r²SCAN gives Ge(110) covered with 3 atomic planes of ZnS and topped with Pt an n-type Schottky barrier height of 0.839 eV.

r²SCAN gives NiSi$_{2}$/Si (type A, 1/3 P in plane 0, doping 3 × 10²⁰ cm⁻³) an n-type Schottky barrier height of 0.223 eV, a depth of the Fermi energy within the bands of the slab itself of 0.00 eV and a log10 of the p-type specific contact resistivity of -8.46 Ω cm².

PBE predicts that Ir on P on Si(110) has an n-type Schottky barrier height of 1.16 eV, a log10 of the density of states at midgap of 14.47 per eV and cm² and a separation work of 2.64 J/m².